DFT results

NiRuRh2 (Pmmm)
functional: r²SCAN
orbital-resolved DOS at EF for Ni 3d (eV⁻¹ per Ni atom): 1.10
orbital-resolved DOS at EF for Ru 4d (eV⁻¹ per Ru atom): 1.08
orbital-resolved DOS at EF for Rh 4d (eV⁻¹ per Rh atom): 0.88

trigonal Al2InN3 (P3m1, no. 156), +1% strain applied along the [0001] axis
functional: PBEsol
lowest zone-center optical phonon frequency (negative if imaginary): 106.0 cm-1
average κL at 300 K: 75.91 W/(m K)
in-plane (⊥ c) lattice thermal conductivity at 300 K: 93.91 W/(m K)
κL along the c axis at 300 K: 39.91 W/(m K)
directionally averaged lattice thermal conductivity at 300 K without isotope scattering: 76.34 W/(m K)

rhombohedral CuRb3Se2 (21-31) (R-3c, no. 167)
functional: r2SCAN+rVV10
remark: may be polar
surface energy per unit area: 0.36 J m⁻²

cubic perovskite NbKO3
functional: r2SCANh
theoretical minimum vertical gap between the valence and conduction bands: 3.41 eV

alpha-LiUO6P (P-1, no. 2)
functional: r²SCAN
effective mass of holes at an angle of 6° to [1−10]: 8.1 m_0
effective mass of holes at 33° to the a-axis: 8.8 m_0
effective mass of holes at an angle of 19° to [101]: 21 m_0

orthorhombic SnZnBaS4 (Fdd2, no. 43), Sn antisite on the Zn site, Wyckoff site 16b, x = 0.11, y = 0.12, z = 0.75, growth conditions minimizing the defect formation energy
functional: r2SCAN+rVV10 with HSE06 band edges
remark: further charges may be stable
defect formation energy E^f for a mid-gap Fermi level: 0.91 eV

cubic SnMo3N (Pm-3m, no. 221)
functional: r²SCAN
400–700 nm absorption cross section per volume of a sphere in water in the small-particle limit: 10 μm²/μm³
700–1350 nm absorption cross section per volume of a sphere in water in the small-particle limit: 3.2 μm²/μm³

CaTi2O4-type Cr2MgO4
functional: r²SCAN
remark: in its own antiferromagnetic order
magnetic moment: 0.00 μ_B/atom

rhombohedral SnTiMn2O6 (R3, no. 146)
functional: r2SCAN+U
elastic constant C11: 325 GPa
elastic constant C12: 150 GPa
elastic constant C13: 122 GPa
elastic constant C33: 253 GPa
elastic constant C44: 84.6 GPa
elastic constant C14: 2.1 GPa

hexagonal In3Mg4 (P63/m, no. 176), Pb substituting for Mg (next to 9 In and 3 Mg), site fraction 1/16
functional: mBEEF
electronic density of states near the Fermi level (within about 0.4 eV): 0.426 states/eV per atom

monoclinic Mo2ZrO8 (C2/m, no. 12)
functional: HSE06
theoretical VBM–CBM gap: 4.29 eV

monoclinic NiSi3P3 (P21, no. 4)
functional: r²SCAN
plasma energy ħω_p: 1.88 eV
√⟨v_F²⟩: 2.53 ×10⁵ m/s
interconnect figure of merit ρλ: 39.5 ×10⁻¹⁶ Ω m²
lowest Drude plasma frequency: 1.23 eV
max. plasma freq.: 2.47 eV
electrical resistivity times electron mean free path (ρ·λ) for transport along the best axis: 26.4 ×10⁻¹⁶ Ω m²

tetragonal Al3GaZn4Ca2 (P-4m2, no. 115)
functional: r²SCAN
CIELAB lightness L*: 81
color coordinate a*: -3
CIELAB b* (+ yellow, − blue): 4
C*ab: 5

monoclinic Al3InN3As (Pm, no. 6), Ge substituting for As, site fraction 1/4
functional: r²SCAN
electronic density of states near the Fermi level (within about 0.4 eV): 0.128 states/eV per atom

film of TiAl2 on CdS(10-10)
functional: r²SCAN
specific interface energy γi: 0.49 J m⁻²

zinc-blende AlAs, Zn interstitial migration, 2+ charge state
functional: r²SCAN
barrier to long-range migration in 3D: 0.59 eV

HgCdTe2 (R3m)
functional: r2SCAN+rVV10
volume: 34.7 A^3/atom

trigonal BeTlSbCl6 (P3, no. 143)
functional: r2SCAN+rVV10
layer exfoliation energy: 25.4 meV Å⁻²
exfoliation energy E_exf: 114 meV atom⁻¹
exfoliation energy without layer relaxation: 53.4 meV Å⁻²
vacuum level shift ΔE_vac across the layer: 2.14 eV

RuRh2Co (P4/mmm), (110) surface, 7.5 Å film
functional: PBEsol+DMFT
largest long-lived d-shell local moment in the paramagnetic state: 1.384 Bohr magnetons
highest instantaneous on-site magnetic moment of the d electrons: 1.829 Bohr magnetons
quasiparticle mass enhancement 1/Z: 2.461

tetragonal BeHgTe2 (P-4m2, no. 115)
functional: r2SCAN+rVV10 shifted to the HSE06 gap
zero-frequency electronic refractive index: 3.00
high-frequency dielectric constant ε∞: 8.98
index of refraction at 589 nm: 3.52
birefringence in the long-wavelength limit: 0.096
Δn at 589 nm: 0.097
direct absorption onset at α = 1 μm⁻¹: 1.58 eV

rhombohedral CaSrTeSe (R3m, no. 160), Sr-site vacancy
functional: r2SCAN+rVV10 with HSE06 band edges
luminescence band width at 300 K for capture of an electron by the defect with charge -1: 0.33 eV

rhombohedral MgMn2B2O6 (R-3, no. 148)
functional: r2SCAN + SOC
magnetic anisotropy energy density: 0.20 MJ/m³
MCA energy: 0.066 meV per magnetic atom

hexagonal Ga4Pd2Ba3 (P-6m2, no. 187)
functional: r²SCAN
imaginary dielectric function ε2 (interband only) at 0.5 eV: 26
imaginary dielectric function ε2 (interband only) at 0.75 eV: 29
imaginary dielectric function ε2 (interband only) at 1 eV: 24
imaginary dielectric function ε2 (interband only) at 1.25 eV: 16
imaginary dielectric function ε2 (interband only) at 1.5 eV: 23
imaginary dielectric function ε2 (interband only) at 2 eV: 11

monoclinic LaAsO4 (P21/c, no. 14)
functional: r2SCAN+rVV10
incompressibility: 118 GPa

monoclinic Co2Tm3Ge4 (C2/m, no. 12)
functional: r²SCAN
rigidity modulus: 62.3 GPa
Young's modulus (Y): 156 GPa
Poisson's ratio (μ): 0.25
crystallographic density Dx: 9.38 g/cc
B: 104 GPa
Ranganathan–Ostoja-Starzewski anisotropy index: 0.56

tetragonal SnAg2La2 (P4/mbm, no. 127)
functional: r²SCAN
average QTAIM atomic volume of La: 24.6 Å^3
average QTAIM atomic volume of Ag: 25.5 Å^3
average QTAIM atomic volume of Sn: 34.5 Å^3

cubic HgNaCs2F6 (Fm-3m, no. 225)
functional: r²SCAN
remark: has imaginary modes; may be too low, without LO-TO splitting
ω_max: 417 cm-1

rhombohedral NbSe2 (R-3m, no. 166)
functional: r2SCAN+D3(BJ)
lowest zone-center optical phonon frequency (negative if imaginary): 144.4 cm-1

cubic PtIrV6 (Pm-3, no. 200)
functional: r²SCAN
unscreened Drude plasma frequency ħω_p: 3.53 eV
lowest plasmon energy: 11.38 eV
Q_LSP (−ε′/ε″) at 633 nm: 0.20
solar absorptivity of the opaque material: 33 %
visible transmittance T_vis at a film thickness of 10 nm: 12 %
mean interband ε″ (800–2500 nm): 63

orthorhombic AgCs2Br3Cl (Amm2, no. 38)
functional: r2SCAN+rVV10
mean net atomic charge of Cs from Bader analysis: 0.85 e
mean net atomic charge of Ag from Bader analysis: 0.64 e
mean net atomic charge of Br from Bader analysis: -0.56 e
mean net atomic charge of Cl from Bader analysis: -0.65 e

SrF2(111) covered by Sr3BiN(110), coincidence cell 2
functional: r2SCAN+rVV10 with HSE06 band edges
VBM of Sr3BiN relative to SrF2: 7.78 eV
CBM of Sr3BiN relative to SrF2: -0.564 eV

tetragonal Ga5CoTi (P4/mmm, no. 123)
functional: r²SCAN
superconducting pairing gap: 0.059 meV
relative spread of SC gap values: 180 %
London penetration depth λL: 49 nm
SC coherence length (ξ): 1500 nm
electronic heat capacity coefficient renormalised by electron-phonon coupling: 8.4 mJ/(K² mol of formula units)
total density of states at EF (spin up + spin down): 0.36 per eV per atom